DFT results

the study of doping limits (r2SCAN+rVV10, against HSE06's band edges) gives LiTlMg2Zn4S8 (P-42m) a p-type dopability limit above the valence band edge of 1.10 eV, an n-type dopability limit below the conduction-band minimum (CBM) of 0.98 eV and a lower of the n-type and p-type doping limits of 0.98 eV.
the study of doping limits (r2SCAN+rVV10, against HSE06's band edges) predicts that TiBa2O4 (I4/mmm) has a p-type dopability limit above the valence band edge of 0.73 eV and an n-type dopability limit below the conduction-band minimum (CBM) of -1.29 eV.